{"compound": "FeB-type YCu", "space_group": "Pnma", "method": "r²SCAN", "average QTAIM atomic volume of Y [Å3]": 17.9, "average QTAIM atomic volume of Cu [Å3]": 25.1}
{"compound": "Ge", "system": "Si_Ge-Ga_Ge complex", "method": "r²SCAN", "lowest obtained energy ΔE_min at 4.01 Å defect spacing and charge -1, measured from the closest-pair configuration [eV]": -0.03, "lowest obtained energy ΔE_min at 4.71 Å defect spacing and charge -1, measured from the closest-pair configuration [eV]": -0.02, "lowest obtained energy ΔE_min at 5.68 Å defect spacing and charge -1, measured from the closest-pair configuration [eV]": -0.03}
{"compound": "Ta2FeRu", "space_group": "Fm-3m", "method": "r²SCAN", "net magnetic moment μ [Bohr magnetons per atom]": 0.42}
{"compound": "In2BP3", "space_group": "I-4m2", "method": "mBJ", "directional harmonic mean hole mass ⟨1/mh*⟩⁻¹ [m0]": 0.273}
{"compound": "ordered Sc0.5Al0.5N", "space_group": "P4/mmm", "system": "(001) plane strained biaxially by +1.2%", "method": "HSE", "theoretical electronic band gap [eV]": 1.84}
{"compound": "Ba2Mg4Zn3Ga", "space_group": "P-4m2", "method": "r²SCAN", "electric field gradient Vzz at Ba [×10²¹ V/m²]": -1.14, "(Vxx − Vyy)/Vzz at the Ba site": 0.55, "modulus of the barium nuclear quadrupole coupling e²Qq/h [MHz]": 6.49, "highest NQR transition frequency for Ba [MHz]": 3.40, "electric field gradient Vzz at Ga [×10²¹ V/m²]": -6.11, "(Vxx − Vyy)/Vzz at the Ga site": 0.00}
{"compound": "BaP10", "space_group": "Cmc2_1", "method": "r²SCAN", "remark": "signs depend on the cell's orientation", "r33^el [pm/V]": -1.26, "r42^el [pm/V]": 0.69, "r13^el [pm/V]": -0.39, "r23^el [pm/V]": 0.95, "r51^el [pm/V]": -0.38}
{"compound": "La6RuRhIn2", "space_group": "R-3", "method": "r²SCAN", "ħω_p [eV]": 2.27, "rms Fermi velocity ⟨v_F²⟩^(1/2) [×10⁵ m/s]": 3.55, "resistivity–mean free path product (ρλ) [×10⁻¹⁶ Ω m²]": 35.6, "min. plasma freq. [eV]": 2.21, "maximum plasma energy ħω_p [eV]": 2.30, "ρλ along the most favorable axis [×10⁻¹⁶ Ω m²]": 35.0}